Calculated properties

[PBEsol] GeSi7 [#156]: unit cell volume = 162.7 Å³, number of formula units Z = 1
[r2SCAN] LuYCo4 [#216]: volume of the conventional unit cell = 359.5 Å³, number of atoms in the cell = 24
[OFR2] ScMoCr4 [#216]: volume of the conventional unit cell = 320.6 Å³, number of atoms in the cell = 24
[SevenNet-l3i5 (machine-learned potential)] Li2BiSbTe4 [#51]: cell volume V = 479.9 Å³, number of atoms in the cell = 16
[LDA] AlIn2GaAs3P [#8]: cell volume = 386.1 Å³, number of formula units Z = 2
[HSE06] KMn2Br7 [#65] (remark: not the ground state): unit cell volume (Z = 2) = 690.0 Å³, volume per atom = 34.50 Å³
[r2SCAN] Ba3Ru2P4 [#4]: conventional cell volume (72 atoms) = 1889 Å³
[PET-MAD-S 1.6+D3(BJ) (machine-learned potential)] Cs2TiBrCl5 [#107]: volume of the unit cell (18 atoms) = 538.9 Å³, volume per atom = 29.94 Å³
[MACE-MPA-0 (machine-learned potential)] Ca3VCAs2 [#187]: cell volume = 153.1 Å³, number of formula units Z = 1
[r2SCAN] Zr4NiPt [#97]: volume of the unit cell = 232.2 Å³, number of atoms in the cell = 12
[r2SCAN] Ba2Mg6Si2Ge [#38]: volume of the conventional unit cell = 572.1 Å³, number of atoms in the cell = 22
[rVV10] C2H14F4O5SeZr [#2]: cell volume (Z = 2) = 519.2 Å³, volume per atom = 9.614 Å³
[r2SCAN] La2Cu2Cd [#127]: volume of the unit cell (10 atoms) = 241.5 Å³, volume per atom = 24.15 Å³
[PBE] ordered Hf0.25Ti0.75Si [#47]: unit-cell volume (8 atoms) = 123.3 Å³, volume per atom = 15.42 Å³
[PET-OMat-S (machine-learned potential)] In2Ga4P3Sb3 [#156]: unit cell volume (12 atoms) = 326.3 Å³
[PBEsol] Cd3S3O10 [P21]: unit cell volume (Z = 2) = 427.8 Å³
[PBE] VTaC2 [#166]: cell volume (hexagonal axes, 12 atoms) = 122.4 Å³
[r2SCAN] Zn2SiTe4 [I-42m]: unit cell volume = 427.1 Å³, number of atoms in the cell = 14
[r2SCAN] TiSi [#65]: cell volume (Z = 2) = 57.72 Å³, volume per atom = 14.43 Å³
[r2SCAN] Cs12Au6Sn [#204]: cell volume V (Z = 2) = 2007 Å³, volume per atom = 52.81 Å³
[r2SCAN] scheelite CaWO4: cell volume V = 314.1 Å³, number of atoms in the cell = 24, volume per atom = 13.09 Å³
[PET-OMat-S (machine-learned potential)] Na2GeCl4 [#65]: unit-cell volume (Z = 2) = 371.0 Å³
[r2SCAN] MgBe5N4 [#160]: volume of the unit cell (hexagonal axes) = 216.6 Å³, number of formula units Z = 3
[LDA] As2O3 [#160] (remark: doubtful: it relaxed to a cell whose proportions differ from the given one's by over 8%): cell volume V (hexagonal axes, Z = 3) = 244.9 Å³
[r2SCAN] BiSc4Te3 [#139]: volume of the conventional unit cell = 414.2 Å³, number of atoms in the cell = 16
[PET-MAD-S 1.6 (machine-learned potential)] willemite-II Si3N4: unit cell volume (28 atoms) = 267.7 Å³
[r2SCAN] Ba4HgPb2 [#166]: cell volume V (hexagonal axes) = 915.5 Å³, number of formula units Z = 3
[r2SCAN+rVV10] PbCeAuTe3 [#11]: unit cell volume = 371.3 Å³, number of atoms in the cell = 12, volume per atom = 30.94 Å³
[r2SCAN] InGaSbP3 [P3m1]: volume of the unit cell = 148.3 Å³, number of formula units Z = 1, volume per atom = 24.72 Å³
[HSE06] GaAl3O6 [#146]: cell volume (hexagonal axes) = 262.2 Å³, number of formula units Z = 3
[r2SCAN+rVV10] PbHfO3 [#38]: cell volume V (10 atoms) = 141.9 Å³
[MACE-MPA-0 (machine-learned potential)] CoPt2Pd2 [#139]: unit-cell volume = 146.8 Å³, number of formula units Z = 2